Computed values

Within r²SCAN, GaTi$_2$S$_4$ (gallium titanium sulfide) (Fd$\bar{3}$m) is found to have a 4s-projected local density of states at the Fermi level per eV per gallium atom of 0.038, a 4p-projected local density of states at the Fermi level per eV per gallium atom of 0.034, a 3d-projected local density of states at the Fermi level per eV per titanium atom of 0.39 and a 3p-projected local density of states at the Fermi level per eV per sulfur atom of 0.022.
CmZr$_2$F$_{12}$ (C2/m) was studied in r²SCAN, where its curium 6d projected DOS at the Fermi energy per eV per curium atom equals 0.012, its curium 5f projected DOS at the Fermi energy per eV per curium atom equals 2.60, its 4d-projected local density of states at the Fermi level per eV per zirconium atom equals 0.012 and its 2p-projected local density of states at the Fermi level per eV per fluorine atom equals 0.21.
U2SnN2 (I4/mmm) was studied in r²SCAN, where its 6d-projected local density of states at the Fermi level per eV per uranium atom equals 0.19, its 5f-projected local density of states at the Fermi level per eV per uranium atom equals 1.84, its 5s-projected local density of states at the Fermi level per eV per tin atom equals 0.011, its 5p-projected local density of states at the Fermi level per eV per tin atom equals 0.31 and its 2p-projected local density of states at the Fermi level per eV per nitrogen atom equals 0.027.
TlCoPaS$_3$ (thallium cobalt protactinium sulfide) (Cmcm) was studied in r²SCAN, where its 6s-projected local density of states at the Fermi level per eV per thallium atom equals 0.002, its 6p-projected local density of states at the Fermi level per eV per thallium atom equals 0.039, its 3d-projected local density of states at the Fermi level per eV per cobalt atom equals 0.62, its 6d-projected local density of states at the Fermi level per eV per protactinium atom equals 0.17, its 5f-projected local density of states at the Fermi level per eV per protactinium atom equals 0.40 and its 3p-projected local density of states at the Fermi level per eV per sulfur atom equals 0.051.
Sc$_3$Ir$_4$Si$_4$ (scandium iridium silicide) (Immm) was studied in r²SCAN, where its 3d-projected local density of states at the Fermi level per eV per scandium atom equals 0.40, its 5d-projected local density of states at the Fermi level per eV per iridium atom equals 0.38 and its 3p-projected local density of states at the Fermi level per eV per silicon atom equals 0.21.
Within r²SCAN, the Ca-La-Sn compound Ca$_3$LaSn$_2$ (Pmc2$_1$) is found to have a 3d-projected local density of states at the Fermi level per eV per calcium atom of 0.31, a 5d-projected local density of states at the Fermi level per eV per lanthanum atom of 0.86, a 4f-projected local density of states at the Fermi level per eV per lanthanum atom of 0.071, a 5s-projected local density of states at the Fermi level per eV per tin atom of 0.008 and a 5p-projected local density of states at the Fermi level per eV per tin atom of 0.16.
the Mg-Hf-Fe compound Mg$_2$HfFe$_9$ (R$\bar{3}$m) was studied in r²SCAN, where its 5d-projected local density of states at the Fermi level per eV per hafnium atom equals 0.44 and its 3d-projected local density of states at the Fermi level per eV per iron atom equals 0.58.
Within r²SCAN, the Mg-In-Sn compound Mg$_4$InSn$_4$ (I4/m) is found to have a 5s-projected local density of states at the Fermi level per eV per indium atom of 0.11, a 5p-projected local density of states at the Fermi level per eV per indium atom of 0.47, a 5s-projected local density of states at the Fermi level per eV per tin atom of 0.071 and a 5p-projected local density of states at the Fermi level per eV per tin atom of 0.62.
Mg$_4$TiTa$_3$N$_8$ (magnesium titanium tantalum nitride) (R$\bar{3}$m) was studied in r²SCAN, where its 3d-projected local density of states at the Fermi level per eV per titanium atom equals 0.94, its 5d-projected local density of states at the Fermi level per eV per tantalum atom equals 0.64 and its 2p-projected local density of states at the Fermi level per eV per nitrogen atom equals 0.12.
the La-Ir-Ga compound La$_3$IrGa$_3$ (C2/m) was studied in r²SCAN, where its 5d-projected local density of states at the Fermi level per eV per lanthanum atom equals 0.82, its 4f-projected local density of states at the Fermi level per eV per lanthanum atom equals 0.098, its 5d-projected local density of states at the Fermi level per eV per iridium atom equals 0.48, its 4s-projected local density of states at the Fermi level per eV per gallium atom equals 0.030 and its 4p-projected local density of states at the Fermi level per eV per gallium atom equals 0.60.
Mn2VSi (Fm-3m) was studied in r²SCAN, where its 3d-projected local density of states at the Fermi level per eV per manganese atom equals 0.80, its 3d-projected local density of states at the Fermi level per eV per vanadium atom equals 0.034 and its 3p-projected local density of states at the Fermi level per eV per silicon atom equals 0.019.
Ca$_6$La$_2$Mn$_7$CrO$_{24}$ (P$\bar{1}$) was studied in r2SCAN+U, where its 3d-projected local density of states at the Fermi level per eV per calcium atom equals 0.003, its 5d-projected local density of states at the Fermi level per eV per lanthanum atom equals 0.004, its 4f-projected local density of states at the Fermi level per eV per lanthanum atom equals 0.002, its 3d-projected local density of states at the Fermi level per eV per manganese atom equals 0.23, its 3d-projected local density of states at the Fermi level per eV per chromium atom equals 0.009 and its 2p-projected local density of states at the Fermi level per eV per oxygen atom equals 0.039.
the Y-Fe-Ru compound Y$_2$Fe$_3$Ru (P6$_3$/mmc) was studied in r²SCAN, where its 4d-projected local density of states at the Fermi level per eV per yttrium atom equals 0.47, its 3d-projected local density of states at the Fermi level per eV per iron atom equals 0.64 and its 4d-projected local density of states at the Fermi level per eV per ruthenium atom equals 0.47.
MnPt6Ag (P4/mmm) was studied in r²SCAN, where its 3d-projected local density of states at the Fermi level per eV per manganese atom equals 0.21, its 5d-projected local density of states at the Fermi level per eV per platinum atom equals 0.88 and its 4d-projected local density of states at the Fermi level per eV per silver atom equals 0.11.
CaEu$_2$AsCl$_3$ (P4/mmm) was studied in r2SCAN+rVV10, where its 3d-projected local density of states at the Fermi level per eV per calcium atom equals 0.020, its 5d-projected local density of states at the Fermi level per eV per europium atom equals 0.023, its 4f-projected local density of states at the Fermi level per eV per europium atom equals 0.16, its 4s-projected local density of states at the Fermi level per eV per arsenic atom equals 0.00, its 4p-projected local density of states at the Fermi level per eV per arsenic atom equals 0.025 and its 3p-projected local density of states at the Fermi level per eV per chlorine atom equals 0.002.
CaLaPd$_2$Ge$_4$ (calcium lanthanum palladium germanide) (Amm2) was studied in r²SCAN, where its 3d-projected local density of states at the Fermi level per eV per calcium atom equals 0.24, its 5d-projected local density of states at the Fermi level per eV per lanthanum atom equals 0.53, its 4f-projected local density of states at the Fermi level per eV per lanthanum atom equals 0.087, its 4d-projected local density of states at the Fermi level per eV per palladium atom equals 0.24, its 4s-projected local density of states at the Fermi level per eV per germanium atom equals 0.057 and its 4p-projected local density of states at the Fermi level per eV per germanium atom equals 0.33.